At the DFT-r2SCAN level, the (01-11) surface of Ca2Mg2Cu6Zn9 in R-3m shows a surface energy γ of 1.10 J/m².
According to PBEsol+U, TiVO4 in #12 (remark: without LO-TO splitting) has a highest Γ-point phonon frequency of 860 cm^-1.
According to DFT-r2SCAN, ordered Cs0.5Na0.5Br in #129 (+0.75% (001) biaxial strain) (remark: doubtful: the cell isn't fully relaxed) has a V/N of 38.7 Å³ per atom.
According to r2SCAN+rVV10, Ni9As8 in #225 has a net magnetization of 0.00 μ_B/atom.